r2SCAN predicts that YCuS₂ (yttrium copper sulfide) (space group P2₁2₁2₁, No. 19) has a C44 of 40.4 GPa, a C55 of 45.3 GPa and a C66 of 45.0 GPa. r²SCAN and PBEsol+U predicts that wurtz-kesterite Li₂CoSnS₄ has a C46 of 0.8 GPa. r2SCAN predicts that Ca₂NbO₃N (space group Cmc2₁, No. 36) has a C11 of 202 GPa, a C12 of 121 GPa, a C13 of 97.9 GPa, a C22 of 166 GPa, a C23 of 43.0 GPa and a C33 of 177 GPa. r2SCAN predicts that AgTi6S12 (space group C2/m) has a C44 of 46.8 GPa, a C55 of 25.3 GPa, a C66 of 15.7 GPa, a C15 of -7.3 GPa, a C25 of -7.4 GPa and a C35 of -35.5 GPa. r2SCAN gives EuSi₂O₂N₂ (space group P1, No. 1) a C45 of -0.3 GPa, a C46 of 0.1 GPa and a C56 of 2.8 GPa. r2SCAN gives SrCaLaSbO₆ (space group Pc, No. 7) a C44 of 73.5 GPa, a C55 of 63.3 GPa, a C66 of 70.7 GPa, a C15 of -1.1 GPa, a C25 of 10.8 GPa and a C35 of -14.1 GPa. r2SCAN gives Fe5Ni6Ge (space group Immm) a C44 of 108 GPa, a C55 of 113 GPa and a C66 of 116 GPa. r²SCAN+U predicts that Sr₃Fe₂PdO₉ (strontium iron palladium oxide) (space group P3̄m1, No. 164) has a C11 of 278 GPa, a C12 of 102 GPa, a C13 of 95.9 GPa, a C33 of 278 GPa, a C44 of 82.2 GPa and a C14 of 6.2 GPa. r2SCAN gives La₃FeC₄ (lanthanum iron carbide) (space group C2/m, No. 12) a C46 of 14.6 GPa. r2SCAN gives disilver dichromate (Ag₂Cr₂O₇) (space group P1̄, No. 2) a C45 of 0.7 GPa, a C46 of -0.4 GPa and a C56 of 2.6 GPa. r²SCAN+rVV10 predicts that Te₂SO₇ (space group Pmn2₁, No. 31) has a C11 of 82.9 GPa, a C12 of 43.7 GPa, a C13 of 23.3 GPa, a C22 of 58.7 GPa, a C23 of 15.6 GPa and a C33 of 56.7 GPa. r2SCAN predicts that barium divanadate (Ba₂V₂O₇) (space group P1̄, No. 2) has a C11 of 128 GPa, a C12 of 34.7 GPa, a C13 of 39.2 GPa, a C22 of 104 GPa, a C23 of 44.2 GPa and a C33 of 99.3 GPa.